* monoclinic Sn2In8Mg (space group C2/m): DFT-r2SCAN interband contribution to ε2 at 0.5 eV 145, interband contribution to ε2 at 0.75 eV 90, interband contribution to ε2 at 1 eV 71, interband contribution to ε2 at 1.25 eV 60, interband contribution to ε2 at 1.5 eV 45, interband contribution to ε2 at 2 eV 26